Simulation summary

Within HSE, Zr6C2O [P42/mnm, no. 136] is found to have a unit-cell volume of 297.5 Å³ and a number of formula units Z of 2.
GeSb2Se2Te2 [R3m, no. 160] was studied in DFT-LDA, where its volume of the unit cell (hexagonal axes, Z = 3) equals 568.8 Å³.
Within SevenNet-l3i5 (machine-learned potential), MgZnSnO4 [Imma, no. 74] is found to have a unit cell volume (Z = 4) of 332.0 Å³.
Within GGA-PBE, wurtzite MgTe is found to have a cell volume (Z = 2) of 137.8 Å³.
ThRu3Si2 [P6/mmm] was studied in r²SCAN, where its unit cell volume equals 98.16 Å³ and its number of formula units Z equals 1.
ZnMn2Te4 [I-4, no. 82] was studied in r²SCAN, where its volume of the unit cell equals 432.9 Å³, its number of formula units Z equals 2 and its volume per atom equals 30.92 Å³.
Within SevenNet-0 (machine-learned potential), InCu3O2 [R-3m] (remark: doubtful: it relaxed to a cell whose proportions differ from the given one's by over 8%) is found to have a cell volume (hexagonal axes) of 265.5 Å³, a number of atoms in the cell of 18 and a volume per atom of 14.75 Å³.
CuSeO3 [P-1] was studied in rVV10 (remark: not the ground state), where its conventional cell volume equals 143.5 Å³ and its number of atoms in the cell equals 10.
LiCr2F6 [P42nm, no. 102] was studied in r2SCAN+U, where its unit cell volume equals 204.3 Å³ and its number of formula units Z equals 2.
Within MACE-MPA-0 (machine-learned potential), Mg2Si [Pnma] is found to have a unit cell volume of 234.9 Å³ and a number of formula units Z of 4.
PtCoNi2Si2 [P3m1] was studied in PET-OMat-S (machine-learned potential), where its cell volume V equals 70.78 Å³ and its number of atoms in the cell equals 6.
Within r²SCAN, La3B2 [Pm, no. 6] is found to have a cell volume V of 395.6 Å³ and a number of atoms in the cell of 15.
Pt3Co2 [Cmmm, no. 65] was studied in GGA-PBEsol, where its volume of the conventional unit cell (10 atoms) equals 134.4 Å³.
Within DFT-LDA, CsPbCl3 [I4/mcm, no. 140] is found to have a cell volume V of 643.9 Å³, a number of formula units Z of 4 and a volume per atom of 32.20 Å³.
Zr2N2O [C2/m, no. 12] was studied in HSE, where its conventional cell volume (Z = 4) equals 291.7 Å³.
Sr2AuO4 [I4/mmm, no. 139] was studied in HISS, where its cell volume V (14 atoms) equals 202.8 Å³.